With r2SCAN+rVV10, we obtain for the (001) surface of KAl2Br7 in P21/c (ending in Br (out of KBr3) over AlBr, Br, KBr2 (out of KBr3) and Br) a filled surface states above valence top of 0.13 eV and a tensile surface stress averaged over directions of 0.1 N/m.
Calculations on NbLi₃O₄(010) in No. 13 (Li termination above LiO₂) with r²SCAN yield a filled surface states above valence top of 0.11 eV and a tensile surface stress averaged over directions of -0.6 N/m.
With r2SCAN+U, we obtain for MnNiY₂O₆(101̄) in No. 14 (O termination above O and O) a filled surface states above valence top of 0.21 eV, an empty surface states below conduction bottom of 0.63 eV and a tensile surface stress averaged over directions of 1.5 N/m.
Calculations on Mn₂FeC₆N₆(112̄0) in No. 162 (N (out of C₂N) termination above a half layer of C, 2 N, 2 C (out of C₂N) and Mn₂Fe) with r²SCAN yield a filled surface states above valence top of 0.57 eV and a tensile surface stress averaged over directions of 0.5 N/m.
Calculations on the (10-1) surface of GaRuO4 in P21/c (ending in 2 O over GaRu) with r²SCAN yield a filled surface states above valence top of 0.17 eV and a tensile surface stress averaged over directions of 1.0 N/m.
Calculations on the (102) surface of BaCuTeF in P4/nmm (ending in CuF over BaTe) with r²SCAN yield a filled surface states above valence top of 0.26 eV and a tensile surface stress averaged over directions of 0.5 N/m.
With r2SCAN+U, we obtain for trirutile Ta₂CoO₆(110) (2 O termination above O) a filled surface states above valence top of 0.71 eV and a tensile surface stress averaged over directions of 0.6 N/m.
Calculations on a (110)-oriented surface of kalininite (Cr₂ZnS₄) (a half layer of S termination above a half layer of Cr, a half layer of S and ZnCrS₂) with r²SCAN yield a filled surface states above valence top of 0.52 eV and a tensile surface stress averaged over directions of -0.2 N/m.
Calculations on K₄P₂S₆·4H₂O(001) in No. 14 (2 H termination above SO and S) with r²SCAN yield a filled surface states above valence top of 0.11 eV and a tensile surface stress averaged over directions of 0.2 N/m.
With r2SCAN+rVV10, we obtain for the (10-11) surface of BaPb2(CO3)2F2 in R-3m (ending in Pb over O (out of 3 O), F, C, 2 O (out of 3 O) and Ba) a filled surface states above valence top of 0.16 eV, an empty surface states below conduction bottom of 0.48 eV and a tensile surface stress averaged over directions of 0.6 N/m.
With r2SCAN+rVV10, we obtain for alpha-Hg₃S₂Cl₂(100) (a half layer of Cl termination above a half layer of Hg, a half layer of Cl and Hg) a filled surface states above valence top of 0.61 eV and a tensile surface stress averaged over directions of -0.1 N/m.
Calculations on C₁₈H₁₂Lu₂O₁₄(110) in No. 2 (a half layer of H₂O₂ termination above H, a half layer of H₂O₂ and 2 C) with r2SCAN+rVV10 yield a filled surface states above valence top of 0.86 eV and a tensile surface stress averaged over directions of 0.4 N/m.
Calculations on alpha-MnSO₄(110) (O termination above S and 2 O) with r2SCAN+U yield a filled surface states above valence top of 0.69 eV, an empty surface states below conduction bottom of 0.18 eV and a tensile surface stress averaged over directions of 0.2 N/m.
Calculations on SnCuEr₃S₇(101̄0) in No. 173 (a half layer of Cu termination above S) with r²SCAN (remark: 4f levels left out) yield a filled surface states above valence top of 0.21 eV and a tensile surface stress averaged over directions of -0.2 N/m.
Calculations on the (10-11) surface of hexagonal FeInO3 in P63/mmc (ending in half a plane of O over half a plane of FeO, half a plane of In, half a plane of FeO, half a plane of O and In) with r2SCAN+U yield a filled surface states above valence top of 0.54 eV, an empty surface states below conduction bottom of 0.83 eV and a tensile surface stress averaged over directions of 1.0 N/m.